DFT results

Compound, Symmetry, System, expt., Method, Remark, Result
PdRh₂Se₄, Fd3̄m, -, -, r²SCAN, -, modulus of rigidity (G) 23.5 GPa; Young's modulus (Y) 65.7 GPa; lateral contraction ratio ν 0.40; ρ_calc 7.42 g/cm3; bulk modulus B 108 GPa; Ranganathan–Ostoja-Starzewski anisotropy index 0.21
CoSO₄, Pmn2₁, -, CoSO4 (phase not stated): Curie-Weiss temperature = -45 K (Curie-Weiss fit to paramagnetic susceptibility), r²SCAN+U, -, Curie–Weiss θ -33 K
AgRuO₃, R3̄c, -, -, r²SCAN, -, oxygen electric field gradient (Vzz) -4.95 ×10²¹ V/m²; O quadrupolar asymmetry parameter ηQ 0.17; size of the O NMR quadrupolar coupling CQ 3.06 MHz; highest pure quadrupole resonance frequency of oxygen 0.913 MHz
La₃(TeO₆)(BO₃), P6₃, -, -, r²SCAN, -, ε(0) 13.7
BiPt₃O₈, P6₃mc, -, -, r²SCAN, -, "absorption cross section per particle volume (C_abs/V) for a small sphere immersed in water, 400 to 700 nm 5.8 μm²/μm³; absorption cross section per particle volume (C_abs/V) for a small sphere immersed in water, 700 to 1350 nm 6.0 μm²/μm³"
C2H7ClN4O5, P21/c, at 6 GPa, -, r²SCAN+D3(BJ), -, V/N 7.8 A^3/atom
ScCrTeO₆, P3̄1c, -, -, r²SCAN+U, -, scandium phonon band centre 251 cm-1; chromium phonon band centre 334 cm-1; tellurium phonon band centre 260 cm-1; oxygen phonon band centre 479 cm-1
C₁₂H₂₁CuN₂Si, P1̄, -, -, r²SCAN+rVV10, -, E_hull 152 meV per atom; cohesive energy (E_coh) 4.45 eV atom⁻¹; ρ_calc 1.45 g/cm3
SrAl₂C₂, P3̄m1, -, -, r²SCAN shifted to the HSE06 gap, -, refractive index extrapolated to infinite wavelength 2.82; electronic contribution to the dielectric constant 7.98; n at 589 nm 3.52; birefringence Δn at long wavelengths 0.192; birefringence Δn at 589 nm 0.378; photon energy at which the direct absorption coefficient reaches 1 μm⁻¹ 2.14 eV
IrCoCu2Al4, Cmm2, -, -, GGA-PBEsol, -, V/N 12.7 A^3/atom
Nb₅Mn₃, P4/mmm, -, -, r²SCAN, -, unscreened plasma frequency 4.77 eV; r.m.s. Fermi speed 5.49 ×10⁵ m/s; λ × ρ0 12.7 ×10⁻¹⁶ Ω m²; minimum plasma frequency 3.60 eV; max. plasma freq. 5.26 eV; product of resistivity and electron mean free path along the most favourable axis 10.7 ×10⁻¹⁶ Ω m²
Na2PuCl5, Cmcm, -, -, r²SCAN+U, -, sodium electric field gradient (Vzz) 0.133 ×10²¹ V/m²; Na quadrupolar asymmetry parameter ηQ 0.97; size of the Na NMR quadrupolar coupling CQ 0.334 MHz; highest pure quadrupole resonance frequency of sodium 0.192 MHz
HfZr3Co4Pt4In4, P-43m, spins parallel, -, WC, -, mean density of states in a window of roughly ±0.4 eV centred on EF 0.682 states/eV per atom; spin polarization ratio near the Fermi energy -19.28 %; maximum atom-resolved spin moment 1.179 Bohr magnetons
BaSrMgP₂, Cmc2₁, -, -, r²SCAN+rVV10 and r²SCAN, -, dimensionless Fröhlich coupling strength for electrons 1.04; electron polaron binding energy 36 meV; effective mass of the electron polaron 0.64 mₑ; hole Fröhlich parameter αh 1.23; h⁺ polaron binding energy 43 meV; polaronic hole mass 0.87 mₑ
AgV₃O₈, C2/m, -, -, r²SCAN+rVV10, -, V/N 13.4 A^3/atom
Zr₅Fe₃, P4/mmm, -, -, r²SCAN, -, "absorption cross section per particle volume (C_abs/V) for a small sphere immersed in water, 400 to 700 nm 13 μm²/μm³; absorption cross section per particle volume (C_abs/V) for a small sphere immersed in water, 700 to 1350 nm 4.1 μm²/μm³"
CoPt2, I41/amd, -, -, r²SCAN, -, ρ_calc 17.53 g/cm3; ΔE vs. competing phases 26 meV per atom; cohesive energy (E_coh) 5.49 eV atom⁻¹; D(EF) 0.80 per eV per atom
C₁₆H₂₂La₂O₁₄P₄, P1̄, -, -, r²SCAN+rVV10, -, number of electrons in occupied 2p states per C atom 3.0; occupied C 2p band center relative to the valence band maximum -4.45 eV; number of electrons in occupied 3p states per P atom 1.3; occupied P 3p band center relative to the valence band maximum -5.63 eV; number of electrons in occupied 2p states per O atom 4.9; occupied O 2p band center relative to the valence band maximum -3.38 eV
largely disordered RhTi on amorphous HfO2 with 2 O/nm² between them, -, -, -, r²SCAN with HSE06 band edges, a learned potential made the glass; doubtful, p-type barrier height 3.954 eV
SrGaH₅, F4̄3m, on the lattice of BaGaH5, -, HSE, without LO-TO splitting, maximum zone-center phonon frequency (no LO-TO splitting) 1836 cm-1
orthorhombic CaZrO₃, -, -, -, "r²SCAN+U, scaled to measurement", -, Mn²⁺ emission energy (r2SCAN+U) 2.01 eV
K2TcBr6, Fm-3m, -, -, r²SCAN+rVV10 shifted to the HSE06 gap, -, refractive index extrapolated to infinite wavelength 2.08; electronic contribution to the dielectric constant 4.32; n at 589 nm 2.25; photon energy at which the direct absorption coefficient reaches 1 μm⁻¹ 2.84 eV; theoretical absorption onset relative to the band gap 0.35 eV; photon energy at which the direct absorption coefficient reaches 10 μm⁻¹ 2.96 eV
NiSb₂O₄(110) surface, P4₂/mbc, "terminated by O over Sb and O, from the bulk band edges", -, r²SCAN+U, -, conduction band minimum below the vacuum level 4.17 eV
CaTaWO6, P42nm, -, -, r²SCAN+U, -, calcium phonon band centre 239 cm-1; tantalum phonon band centre 173 cm-1; tungsten phonon band centre 184 cm-1; oxygen phonon band centre 447 cm-1